First-principles data

r²SCAN run on Er5Ge3C (P6_3/mcm, #193), (10-11) slab, terminated by half a layer of C, with Er beneath finished: E_vac − E_F = 2.91 eV